First-principles data

Y3TiBi5 [P63/mcm] was studied in r²SCAN+rVV10, where its plasma frequency equals 3.05 eV, its rms Fermi velocity equals 5.23 ×10⁵ m/s, its resistivity times mean free path equals 32.8 ×10⁻¹⁶ Ω m², its lowest plasma frequency equals 1.88 eV, its highest plasma frequency equals 4.56 eV and its resistivity times mean free path along best axis equals 17.8 ×10⁻¹⁶ Ω m².